DFT results

We ran r2SCAN on Zr10CoPd10Pb9Bi [Pmm2] and found that its unit cell volume is 674.9 Å³, its number of formula units Z is 1 and its volume per atom is 21.77 Å³.

When Rb3TeH [Pm-3m] is calculated with LDA, the cell volume is 157.8 Å³ and the number of atoms in the cell is 5.

We ran LDA on AlGe [P-1] and found that its conventional cell volume is 82.71 Å³ and its number of formula units Z is 2.

We ran r2SCAN on CuInSiS4 [I-4] and found that its cell volume is 305.2 Å³ and its number of formula units Z is 2.

We ran r2SCAN on Sc3NbO [Pm-3m] and found that its conventional cell volume is 86.85 Å³ and its number of atoms in the cell is 5.

When Pd3Zn [Pmmm] is calculated with PBEsol, the unit cell volume is 56.88 Å³ and the number of formula units Z is 1.

When K2HfWO6 [Fm-3m] is calculated with LAK, the cell volume (40 atoms) is 522.5 Å³ and the volume per atom is 13.06 Å³.

When PtRhCu2 [R3m] is calculated with SevenNet-l3i5 (machine-learned potential), the volume of the conventional unit cell (hexagonal axes, 12 atoms) is 164.1 Å³.

When TlV2Te4 [C2/m] is calculated with r²SCAN+rVV10, the conventional cell volume (Z = 2) is 407.1 Å³.

When B1 NpTe is calculated with HSE06, the volume of the conventional unit cell is 242.0 Å³ and the number of formula units Z is 4.

When IrAsS3 [Pnma] is calculated with r²SCAN+rVV10, the unit-cell volume (Z = 8) is 854.8 Å³.

We ran r2SCAN on Ba2ZnO2Br2 [C2/m] and found that its volume of the conventional unit cell (14 atoms) is 350.7 Å³.

We ran r2SCAN on Ni3Si [Pm-3m] and found that its unit cell volume (Z = 1) is 41.60 Å³.

We ran r2SCAN on AlGaP2 [P-4m2] and found that its unit cell volume is 81.67 Å³ and its number of formula units Z is 1.

We ran HSE06 on HgCd3Se4 [R3m] and found that its cell volume V (hexagonal axes, 24 atoms) is 699.6 Å³.

We ran r²SCAN+rVV10 on BaAg2SnS4 [I222] and found that its conventional cell volume (16 atoms) is 396.0 Å³.

When Si5Sn [P3m1] is calculated with GFN1-xTB (tight binding), the unit cell volume (6 atoms) is 140.4 Å³.

When InAlN2 [R-3m] is calculated with r2SCAN, the volume of the unit cell (hexagonal axes) is 125.3 Å³ and the number of atoms in the cell is 12.

We ran MACE-MPA-0 (machine-learned potential) on LaOH [R-3m] and found that its volume of the unit cell (hexagonal axes) is 281.9 Å³, its number of formula units Z is 6 and its volume per atom is 15.66 Å³.

When InCuO [Cmme] is calculated with PBEsol, the volume of the unit cell (Z = 4) is 204.3 Å³.

When C11H10Br2O2 [P-1] is calculated with r²SCAN+rVV10, the volume of the conventional unit cell is 530.5 Å³ and the number of formula units Z is 2.

We ran r²SCAN+rVV10 on IrCu11 [C2/m] and found that its volume of the conventional unit cell (Z = 2) is 278.2 Å³.

When Ca3Ga2N4 [C2/c] is calculated with r2SCAN, the unit-cell volume is 491.0 Å³ and the number of formula units Z is 4.

We ran PET-OMat-S (machine-learned potential) on MgO [P3m1] and found that its unit cell volume (Z = 6) is 147.0 Å³.

We ran r2SCAN on Y3PdAg2 [P-3m1] and found that its unit cell volume is 137.9 Å³, its number of atoms in the cell is 6 and its volume per atom is 22.98 Å³.

We ran r2SCAN on B2 HfRu [Pm-3m] and found that its volume of the conventional unit cell (Z = 1) is 33.71 Å³.

When Sr3Ni6As4P2 [Immm] is calculated with r2SCAN, the unit cell volume is 520.5 Å³ and the number of atoms in the cell is 30.

When W2Ni3Os3 [Pm] is calculated with PBE, the volume of the conventional unit cell is 107.4 Å³, the number of formula units Z is 1 and the volume per atom is 13.43 Å³.

We ran PBE on Hf9Re3FeSb [P63/mmc] and found that its unit cell volume is 564.8 Å³ and its number of atoms in the cell is 28.

When Al4GeO8 [P21] is calculated with r2SCAN, the cell volume V (Z = 6) is 871.3 Å³.

When Y3BiTe2 [C2/m] is calculated with r²SCAN+SOC, the cell volume (12 atoms) is 360.1 Å³.

We ran mBEEF on CaCu4In [F-43m] and found that its unit cell volume is 375.8 Å³ and its number of atoms in the cell is 24.